compound & symmetry & case & theory & remark & result \\
\hline
intermetallic MgRuGa & #38 & - & LDA & - & mean density of states in a window of roughly ±0.2 eV centred on E$_{F}$ 0.384 states/eV per atom \\
Mo2N & P-31m & on the lattice of V2N & PBEsol & - & mean density of states in a window of roughly ±0.2 eV centred on E$_{F}$ 0.564 states/eV per atom \\
iron cobalt boride (FeCoB$_{2}$) & #38 & (100) biaxial strain, ε = +1% & LDA & - & mean density of states in a window of roughly ±0.2 eV centred on E$_{F}$ 0.663 states/eV per atom; average band velocity magnitude at E$_{F}$ 2.078 10⁵ m/s; spin polarization near the Fermi level -37.35 %; max. atomic spin moment m$_{s}$ 1.088 Bohr magnetons \\
intermetallic PdNiAgIn$_{2}$ & #156 & - & LAK & - & mean density of states in a window of roughly ±0.2 eV centred on E$_{F}$ 0.534 states/eV per atom \\
InAl$_{3}$N$_{3}$As & #6 & - & LDA & - & mean density of states in a window of roughly ±0.2 eV centred on E$_{F}$ 0.072 states/eV per atom \\
intermetallic CrRu$_{8}$ & #139 & - & PBEsol & - & mean density of states in a window of roughly ±0.2 eV centred on E$_{F}$ 1.126 states/eV per atom; G$_{H}$ 182.3 GPa; Young's modulus (Voigt–Reuss–Hill average) 462.5 GPa; elastic stiffness c11 620.2 GPa; elastic stiffness c12 123.5 GPa; elastic stiffness c13 255.3 GPa \\
nickel selenide (NiSe$_{2}$) & #166 & cell parameters taken from NiS$_{2}$ & optB88-vdW & - & mean density of states in a window of roughly ±0.2 eV centred on E$_{F}$ 0.606 states/eV per atom; average band velocity magnitude at E$_{F}$ 4.186 10⁵ m/s \\
barium magnesium gold silicide (Ba$_{2}$MgAu$_{6}$Si) & #166 & - & r2SCAN+SOC & doubtful & mean density of states in a window of roughly ±0.2 eV centred on E$_{F}$ 0.352 states/eV per atom \\
PbSi3 & P3m1 & - & r2SCAN & - & mean density of states in a window of roughly ±0.2 eV centred on E$_{F}$ 0.135 states/eV per atom \\
BaCaCuAg & Amm2 & on the lattice of BaCaAuAg & WC & - & mean density of states in a window of roughly ±0.2 eV centred on E$_{F}$ 0.648 states/eV per atom; average band velocity magnitude at E$_{F}$ 4.407 10⁵ m/s \\
zirconium mercury antimonide (ZrHg$_{2}$Sb) & #119 & (001) biaxial strain, ε = -0.8% & PBEsol & - & mean density of states in a window of roughly ±0.2 eV centred on E$_{F}$ 0.495 states/eV per atom; average band velocity magnitude at E$_{F}$ 4.502 10⁵ m/s; E$_{strain}$ 1.395 meV per atom; avg. in-plane stress (+ = tension) -1.361 GPa \\
magnesium copper silicide (Mg$_{2}$Cu$_{2}$Si$_{3}$) & #12 & - & mBEEF & - & mean density of states in a window of roughly ±0.2 eV centred on E$_{F}$ 0.266 states/eV per atom \\
intermetallic LaCuGa$_{6}$ & #123 & - & HSE03 & - & mean density of states in a window of roughly ±0.2 eV centred on E$_{F}$ 0.175 states/eV per atom \\
intermetallic Ti$_{3}$WIn$_{2}$ & #123 & - & HISS & - & mean density of states in a window of roughly ±0.2 eV centred on E$_{F}$ 0.431 states/eV per atom \\
intermetallic CoNiCu$_{2}$(11$\bar{2}$0) surface & #160 & d$_{slab}$ = 6.2 Å & r2SCAN & - & mean density of states in a window of roughly ±0.2 eV centred on E$_{F}$ 0.628 states/eV per atom; spin polarization near the Fermi level -51.05 %; max. atomic spin moment m$_{s}$ 2.137 Bohr magnetons \\
VIr3 & Pm-3m & +3% uniaxial strain along [001] & MGGAC & - & mean density of states in a window of roughly ±0.2 eV centred on E$_{F}$ 0.470 states/eV per atom; average band velocity magnitude at E$_{F}$ 5.219 10⁵ m/s \\